DFT results

| compound | space group | theory | result |
|---|---|---|---|
| MnTe | P63/mmc | PBEsol | unit-cell volume (Z = 2) 85.99 Å³ |
| epsilon-InSe | - | rVV10 | unit-cell volume 245.3 Å³; number of atoms in the cell 8 |
| CaO2 | Pa-3 | TM | unit-cell volume 159.9 Å³; number of formula units Z 4 |
| double perovskite Sr2AlTaO6 | #225 | HSE06 | unit-cell volume (40 atoms) 470.8 Å³ |
| orthorhombic NiFe | #74 | EAM (force field) | unit-cell volume 166.6 Å³; number of formula units Z 8 |
| trigonal Sc4Cu7Be | #164 | r²SCAN | unit-cell volume (Z = 1) 173.5 Å³ |
| tetragonal RuIn3 | #136 | r²SCAN | unit-cell volume 361.1 Å³; number of formula units Z 4 |
| tetragonal LuMn2Si2 | #139 | r²SCAN | unit-cell volume 152.0 Å³; number of atoms in the cell 10 |